Computed values

[rev-vdW-DF2] Ba3La2Te10 (space group I4/mmm, tetragonal): volume of the unit cell (30 atoms) = 1047 Å³
[DFT-HSE06] BaSrCa2As2O (space group I4mm, tetragonal): volume of the unit cell = 361.8 Å³, number of formula units Z = 2